1. pentlandite-type Co₈PdS₈: r²SCAN energy above the convex hull 53 meV per atom, cohesion energy 4.28 eV atom⁻¹, N(EF) 0.41 per eV per atom, bare electronic specific heat coefficient γ 16.5 mJ/(mol K²), density 5.66 g/cm3
2. Zr₁₀GeBi₆ in P3̄1m: r²SCAN energy above the convex hull 0.0 meV per atom, cohesion energy 4.93 eV atom⁻¹, N(EF) 0.58 per eV per atom, bare electronic specific heat coefficient γ 23.1 mJ/(mol K²), density 9.50 g/cm3, formation energy E_f calculated with spin–orbit coupling (SOC) -0.519 eV atom⁻¹
3. LaY₁₄Sc in P4/mmm: r²SCAN energy above the convex hull 84 meV per atom, cohesion energy 4.02 eV atom⁻¹, N(EF) 1.45 per eV per atom, bare electronic specific heat coefficient γ 54.7 mJ/(mol K²), density 4.46 g/cm3
4. CaIr₅Si₃ in P6₃/m: PET-MAD, harmonic, on a structure that the potential relaxed and DFT didn't ω_upper/ω_lower of the lowest phonon gap (MLIP, 1 if none) 1.23, ZPE (MLIP) 38.5 meV per atom, vibrational entropy at 298 K from a machine-learning potential 270.9 J/(mol K)
5. Cs₂Np₂Se₅ in Cmce: r²SCAN+rVV10 energy above the convex hull 41 meV per atom, cohesion energy 4.36 eV atom⁻¹, N(EF) 0.13 per eV per atom, bare electronic specific heat coefficient γ 2.79 mJ/(mol K²), density 6.83 g/cm3, formation energy E_f calculated with spin–orbit coupling (SOC) -1.581 eV atom⁻¹
6. Bi2(SO4)3 in C2/c: r²SCAN isochoric molar heat capacity at 50 K 76 J/(mol K), isochoric molar heat capacity at 100 K 146 J/(mol K), isochoric molar heat capacity at 200 K 226 J/(mol K), isochoric molar heat capacity at 298 K 279 J/(mol K), isochoric molar heat capacity at 600 K 366 J/(mol K), isochoric molar heat capacity at 1000 K 400 J/(mol K)
7. CeB₂C in R3̄m: r²SCAN lattice vibrational entropy at 50 K 3.6 J/(mol K), lattice vibrational entropy at 100 K 14.8 J/(mol K), lattice vibrational entropy at 200 K 39.6 J/(mol K), lattice vibrational entropy at 298 K 62.8 J/(mol K), lattice vibrational entropy at 600 K 116.4 J/(mol K), lattice vibrational entropy at 1000 K 163.2 J/(mol K)
8. Zr₂RuIn in P4/mmm, at 16 GPa: PBEsol+DMFT γ 7.944 mJ/(mol K²)
9. CuNi₂In in I4̄m2: PBEsol+DMFT γ 7.552 mJ/(mol K²)
10. Ba2Pt2In3 in C2/m: r²SCAN energy above the convex hull 53 meV per atom, cohesion energy 3.98 eV atom⁻¹, N(EF) 0.54 per eV per atom, bare electronic specific heat coefficient γ 8.96 mJ/(mol K²), density 8.83 g/cm3, formation energy E_f calculated with spin–orbit coupling (SOC) -0.726 eV atom⁻¹
11. a-TiCuNiNbZr (atomic ratio Ti:Cu:Ni:Nb:Zr = 30:20:20:15:15): r²SCAN (remark: a learned potential made the glass) N(EF) 0.93 per eV per atom, bare linear-in-T coefficient of the electronic specific heat 2.6 ×10⁻⁴ k_B/K per atom
12. LiLu₂S₃ in Immm: r²SCAN energy above the convex hull 0.0 meV per atom, cohesion energy 5.28 eV atom⁻¹, N(EF) 0.24 per eV per atom, bare electronic specific heat coefficient γ 3.36 mJ/(mol K²), density 6.56 g/cm3